Computed values

Calculations on monoclinic Cs2Zn(SO4)2·6H2O [P2_1/c, no. 14] with r²SCAN shifted to the HSE06 gap yield a refractive index at long wavelengths of 1.52, an electronic permittivity of 2.32, a refractive index at 589 nm of 1.53, a birefringence at long wavelengths of 0.010, a birefringence at 589 nm of 0.010 and a Abbe number of 80. In experiments on it, the refractive index is 1.5199 (single crystal, at 434 nm, greatest principal value) and the size of the birefringence is 0.0071 (monoclinic Tutton's salt, single crystal, at 589 nm).
With r²SCAN+rVV10 shifted to the HSE06 gap, we obtain for orthorhombic DyGdS2Br2 [Pmm2, no. 25] a refractive index at long wavelengths of 2.13, an electronic permittivity of 4.54, a refractive index at 589 nm of 2.22, a birefringence at long wavelengths of 0.118, a birefringence at 589 nm of 0.156 and a Abbe number of 17.
Calculations on triclinic C16H12BrClO2S [P-1, no. 2] with r²SCAN+rVV10 shifted to the HSE06 gap yield a refractive index at long wavelengths of 1.82, an electronic permittivity of 3.31, a refractive index at 589 nm of 1.87, a birefringence at long wavelengths of 0.172, a birefringence at 589 nm of 0.194 and a Abbe number of 21.
With r²SCAN shifted to the HSE06 gap, we obtain for orthorhombic TlSbO4 [Cmmm, no. 65] a refractive index at long wavelengths of 2.17, an electronic permittivity of 4.69, a refractive index at 589 nm of 2.37, a birefringence at long wavelengths of 0.128, a birefringence at 589 nm of 0.117 and an onset of direct absorption at 1 per μm of 2.03 eV.